Computed values

Formula & Space group & Case & Functional & Phonon frequency below which 50% of the heat is carried [cm⁻¹] & Phonon frequency below which 90% of the heat is carried [cm⁻¹] \\
\hline
Al3O3N & R-3m & at 300 K & r²SCAN & 143 & 351 \\
koettigite (Zn3(AsO4)2·8H2O) & - & at T = 300 K & r2SCAN+rVV10 & 65 & 125 \\
SbOSe & #5 & at T = 600 K & r2SCAN+rVV10 & 39 & 189 \\
LaCrS3 & #62 & at T = 300 K & r²SCAN & 61 & 169 \\
Ba2GaSbO & #11 & at T = 300 K & r2SCAN+rVV10 & 38 & 94 \\
Cs2TcF6 & P-3m1 & at 300 K & r²SCAN & 44 & 111 \\
CsPrHgSe3 & Cmcm & at 300 K & r2SCAN+rVV10 & 28 & 84 \\
Li4NCl & #166 & at T = 300 K & r²SCAN & 92 & 303 \\
stibnite Sb2S3 & - & at T = 300 K & r2SCAN+rVV10 & 33 & 112 \\
Ba5Bi3 & #193 & at T = 300 K & r2SCAN+rVV10 & 45 & 79 \\
In7S10 & #155 & at T = 300 K & r2SCAN+rVV10 & 21 & 43 \\
Ca2TaWN5 & #36 & at T = 300 K & r²SCAN & 72 & 205 \\